{"formula": "monoclinic AlCuV2", "sg": "P21/m", "xc": "r²SCAN", "volume [Å³/atom]": 13}
{"formula": "orthorhombic NpMgPb2O8", "sg": "Cmmm", "xc": "r²SCAN", "sizes of spin moments (with spin-orbit coupling, Np) [μB]": 0.93}
{"formula": "monoclinic Mo2FePbO8", "sg": "C2/m", "xc": "r2SCAN+U", "mean Bader basin volume (Pb) [Å³]": 21.3, "mean Bader basin volume (Fe) [Å³]": 9.3, "mean Bader basin volume (Mo) [Å³]": 11.1, "mean Bader basin volume (O) [Å³]": 17.0}
{"formula": "YI3", "sg": "R-3", "xc": "r2SCAN+rVV10", "field gradient Vzz (Y) [×10²¹ V/m²]": -0.24, "field gradient's asymmetry (Y)": 0.00, "field gradient Vzz (I) [×10²¹ V/m²]": -16.4, "field gradient's asymmetry (I)": 0.06, "quadrupole coupling size (I) [MHz]": 274, "highest NQR line (I) [MHz]": 82.0}
{"formula": "tetragonal MnCoSrN2", "sg": "P42/mmc", "xc": "r²SCAN", "net magnetic moment [μB/atom]": 0.4}
{"formula": "ZrSn2S6", "sg": "P-31m", "case": "P-31m order with 33% unlike pairs", "xc": "HSE06+D3", "computed band gap [eV]": 1.5}
{"formula": "R-3m KNdS2(0001) on R-3 BiI3(0001)", "xc": "r2SCAN+rVV10", "work of separation [J/m²]": 0.20, "shortest distance across [Å]": 3.60}
{"formula": "monoclinic ThSrK2S4", "sg": "P2/m", "xc": "r2SCAN+rVV10", "shear modulus [GPa]": 25.1, "Young's modulus [GPa]": 62.5, "Poisson ratio": 0.24, "density [g/cm³]": 3.84, "hydrostatic bulk modulus [GPa]": 40.1, "universal anisotropy index": 0.44}
{"formula": "monoclinic GaBaF5", "sg": "P21", "xc": "r²SCAN", "mean Bader basin volume (Ba) [Å³]": 23.9, "mean Bader basin volume (Ga) [Å³]": 6.4, "mean Bader basin volume (F) [Å³]": 13.6}
{"formula": "YRhTeO6", "sg": "P-31c", "case": "holes", "xc": "r2SCAN + SOC", "remark": "The holes are so heavy that they may hop rather than move in bands, which the calculation assumes", "Seebeck coefficient at 900 K (doping 1e+18 per cm³) [μV/K]": 888, "Seebeck coefficient at 900 K (doping 1e+19 per cm³) [μV/K]": 690, "Seebeck coefficient at 900 K (doping 1e+20 per cm³) [μV/K]": 491, "Seebeck coefficient at 900 K (doping 1e+21 per cm³) [μV/K]": 292}
{"formula": "monoclinic Ti5Mn3CaSr7O24", "sg": "Cm", "xc": "r2SCAN+U", "nearest neighbours (Mn–O) [Å]": 1.89, "nearest neighbours (Ti–O) [Å]": 1.92, "nearest neighbours (Ca–O) [Å]": 2.52, "nearest neighbours (Sr–O) [Å]": 2.59}
{"formula": "Ba3RhZn", "sg": "Pmmn", "xc": "r2SCAN+rVV10", "mean interband ε2 from 800 to 2500 nm": 25}